Simulation summary

- RhPd in P3m1: HSE06 hybrid DFT cell volume 56.92 Å³, number of atoms in the cell 4
- TiHg in P4/mmm: r2SCAN meta-GGA cell volume 37.20 Å³, number of formula units Z 1, volume per atom 18.60 Å³
- Cs3AgTe in P63/m: HSE06 hybrid DFT cell volume (Z = 2) 505.1 Å³
- Ti4SnN2O in P-6m2: PET-OMat-S (machine-learned potential) cell volume 97.10 Å³, number of formula units Z 1
- PbAgO2 in P4/mmm: DFT-LDA cell volume 57.06 Å³, number of formula units Z 1
- Ta4SiC3 in Pm-3m: DFT (PBE) cell volume (8 atoms) 101.4 Å³
- V6GeSi in Pm-3: DFT (PBE) cell volume 106.0 Å³, number of formula units Z 1
- Fe3InN in Pm-3m: r2SCAN meta-GGA cell volume 60.60 Å³, number of atoms in the cell 5, volume per atom 12.12 Å³
- CsAuS in Cmcm: DFT (PBE) cell volume 436.4 Å³, number of formula units Z 4, volume per atom 36.37 Å³
- ScNiB2 in Pnma: r2SCAN meta-GGA cell volume 164.8 Å³, number of formula units Z 4
- PbYBiZrO6 in P-1: r2SCAN+rVV10 cell volume (Z = 2) 308.8 Å³, volume per atom 15.44 Å³
- Y2RuAl in Fm-3m: r2SCAN meta-GGA cell volume 344.3 Å³, number of atoms in the cell 16